Na4TeO5 (I4) | r²SCAN+rVV10 | crystallographic density D_x 4.02 g cm⁻³ | decomposition energy ΔE_d (compound minus competing phases) 45 meV/atom | atomization energy per atom 3.83 eV per atom
copper molybdenum oxide (Cu2MoO5) (Cm) | HSE06 hybrid DFT | calculated smallest direct band-gap energy E_g,dir 2.98 eV
LiRaCl3 (P4/mbm) | r2SCAN meta-GGA (remark: without LO-TO splitting) | highest Γ-point phonon frequency 320 cm^-1
La2PtAuZn2 (Pmc21) | DFT (PBE) | cell volume per atom 22.4 Å3/atom
tetragonal LiBO2 | derived from r²SCAN and from AFQMC on cohesion (with the RPA's size correction) | volume-normalised AFQMC cohesive energy 0.831 eV/Å³
LiTiPtIn intermetallic (F-43m) | optB86b-vdW | cell volume per atom 15.8 Å3/atom
LiNb(BO3)2 (R-3) | HSE06 hybrid DFT | net spin moment 0.00 Bohr magnetons per atom
Cd(NH3)I2 (Cm) | optB86b-vdW | ΔE_f -0.45 eV per atom